crystal; space group; method; result
LuNi; Pnma, no. 62; vdW-DF3-opt2; volume of the unit cell (8 atoms) 145.9 Å³
La3Ni2Ga7; R-3m, no. 166; r2SCAN; "unit-cell volume (hexagonal axes) 685.4 Å³; number of formula units Z 3"
ZrVW; Imma, no. 74; PBEsol; cell volume (12 atoms) 204.4 Å³
NbPt2Se3; P21/m, no. 11; r2SCAN+rVV10; "unit-cell volume (12 atoms) 258.5 Å³; volume per atom 21.54 Å³"